Cu3Al5 [Pmm2] by EAM (force field) → volume of the conventional unit cell (8 atoms) 107.7 Å³, volume per atom 13.46 Å³
CdGeO3 ilmenite by PBEsol → unit cell volume (hexagonal axes, 30 atoms) 341.8 Å³, volume per atom 11.39 Å³
intermetallic MnCoPdAl [F-43m] by r2SCAN → volume of the conventional unit cell 210.7 Å³, number of atoms in the cell 16
CoTeSe [Pmn21] by r2SCAN → cell volume V (Z = 2) 119.2 Å³, volume per atom 19.87 Å³